## Ag2O6TeZn2 in C2/m, no. 12, temperature: 300 K
DFT (r2SCAN) results
frequency below which heat is carried (50%): 39 cm-1
frequency below which heat is carried (90%): 158 cm-1

## I2MgO6 in P2_1, no. 4
DFT (r2SCAN) results
electronic permittivity: 3.45
ionic permittivity: 3.31
refractive index: 1.86
birefringence: 0.108
reflectance below the gap: 0.090
electronic polarisability: 14.4 Å³ per formula unit

## Ge2PtRh in Pmn2_1, no. 31
DFT (r2SCAN) results
states at the Fermi level: 0.14 per eV per atom

## C12H9BrN2 in P-1
r2SCAN+rVV10 shifted to the HSE06 gap results
onset of direct absorption at 1 per μm: 3.02 eV
calculated onset above band gap: 0.07 eV
onset of direct absorption at 10 per μm: 3.11 eV
direct absorption at 589 nm: 0.00 per μm
efficiency of an ideal solar cell 0.5 μm thick by direct absorption: 4.4 %

## Bi10Mo3O24 in C2, no. 5, substitutional Cl impurity at the O site, crystallographic site 4c, frac. coords. [0.18, 0.14, 0.84]
r2SCAN with HSE06 band edges results
remark: further charges may be stable
transition level above valence band (+1/0): 2.53 eV
transition level below conduction band (+1/0): 1.29 eV

## Hg2MgS3 in Imm2, no. 44
HSE06 + SOC results
undoped Seebeck coefficient with scattering by density of states (900 K): -844 μV/K

## Rb4La3ScSe8 in R-3m
r2SCAN+rVV10 shifted to the HSE06 gap results
refractive index at 589 nm (across c): 2.51
refractive index at 589 nm (along c): 2.32

## MgO3Ti in R-3, no. 148, R-3 ordering, 62% unlike pairs
DFT (PBEsol) results
formation energy: -2.99 eV per atom
lab value: MgO3Ti (geikielite, rhombohedral, R-3): formation enthalpy = -1573 kJ/mol (298 K)

## Pd2Si3Y3 in Cmcm, no. 63
r2SCAN + SOC results
remark: The undoped crystal's own electrons and holes change the coefficient by 10 μV/K or more up to 10²¹ per cm³ at 300 K, up to 10²¹ at 600 K and up to 10²¹ at 900 K, and the second set's often at heavier doping and lower temperature too. Those values hang on the overlap, and on giving electrons and holes the same relaxation time. HSE06 gives these bands no gap
undoped Seebeck coefficient (c, 300 K): -3 μV/K

## BaPdSi3 in I4mm, no. 107
SevenNet-0 (machine-learned potential) results
volume: 20.2 Å³ per atom

## Al2Ti5 in C2/m, no. 12, external pressure of 6 GPa
hybrid DFT (HSE06) results
volume: 15.8 Å³ per atom

## TlCuPO4 in C2/c
hybrid DFT (HSE06) results
calculated least direct gap: 3.48 eV
calculated band gap with spin-orbit coupling: 3.42 eV

## rock-salt TiN in Fm-3m
DFT (r2SCAN) results
shear modulus: 203 GPa
Young's modulus: 495 GPa
lab value: shear modulus = 173 GPa (Brillouin scattering), Young's modulus = 350 GPa

## C18H24FeN14O6 in R-3, no. 148
hybrid DFT (HSE06) results
calculated least direct gap: 3.16 eV
calculated band gap with spin-orbit coupling: 3.10 eV

## cubic BaO3Zr
r2SCAN shifted to the HSE06 gap results
refractive index at long wavelengths: 2.03
electronic permittivity: 4.14
refractive index at 589 nm: 2.08
Abbe number: 36
onset of direct absorption at 1 per μm: 5.00 eV
calculated onset above band gap: 0.31 eV
lab value: electronic permittivity = 4

## C3H5N2NaO4S in P2_1/c, no. 14
r2SCAN+rVV10 results
electron mass (along b): 3.7 m_e

## Cl6CoMnTl2 in P-1, no. 2
r2SCAN+U results
energy above hull: 16 meV/atom
density: 5.01 g/cm³
formation energy with spin-orbit coupling: -1.250 eV/atom

## ordered Cs1.5Na0.5NpTe3 in C2/m, no. 12
r2SCAN+rVV10 results
field gradient Vzz (Na): 0.198 ×10²¹ V/m²
field gradient's asymmetry (Na): 0.69
quadrupole coupling size (Na): 0.498 MHz
highest NQR line (Na): 0.268 MHz

## F8OSb2 in C2/m, no. 12
r2SCAN+rVV10 results
remark: elastically unstable
elastic constant (C44): -4.8 GPa
elastic constant (C55): 10.9 GPa
elastic constant (C66): 19.0 GPa
elastic constant (C15): -3.9 GPa
elastic constant (C25): -0.2 GPa
elastic constant (C35): -2.3 GPa

## AuPdScZr in F-43m, no. 216
DFT (r2SCAN) results
reflectance (450 nm): 27 %
reflectance (550 nm): 39 %
reflectance (633 nm): 56 %
reflectance (650 nm): 58 %

## thiospinel Ni2CoS4 in Fd-3m
DFT (r2SCAN) results
shear modulus: 44.7 GPa
Young's modulus: 115 GPa
Poisson ratio: 0.28
density: 4.71 g/cm³
hydrostatic bulk modulus: 87.9 GPa
universal anisotropy index: 0.07

## Fe2GdSi2 in I4/mmm, no. 139
DFT (r2SCAN) results
interband ε2 (0.5 eV): 31
interband ε2 (0.75 eV): 33
interband ε2 (1 eV): 23
interband ε2 (1.25 eV): 19
interband ε2 (1.5 eV): 18
interband ε2 (2 eV): 16

## LiCm2HO3 in Immm, no. 71
DFT (r2SCAN) results
electrons per atom (filled shells, H 1s): 1.2
band centre from the valence band top (filled shells, H 1s): -2.69 eV

## junction between AlxGa1−xN (x = 0.875) and AlxGa1−xN (x = 0.625) grown on AlN(0001)
HSE06 + SOC results
remark: this method failed a lab check: barrier for holes
hole barrier from the first layer into the second: -0.248 eV